When MnCaBaTe3 (Pnma) is calculated with r²SCAN+rVV10, the root mean square displacement (RMSD) of Ba along the crystallographic a axis at 298 K is 0.116 angstrom, the Ba rms displacement from equilibrium along b, ⟨u_b²⟩^(1/2), at 298 K is 0.120 angstrom, the root-mean-square displacement of barium along the c axis at 298 K is 0.122 angstrom, the root mean square displacement (RMSD) of Ca along the crystallographic a axis at 298 K is 0.139 angstrom, the Ca rms displacement from equilibrium along b, ⟨u_b²⟩^(1/2), at 298 K is 0.134 angstrom and the root-mean-square displacement of calcium along the c axis at 298 K is 0.145 angstrom.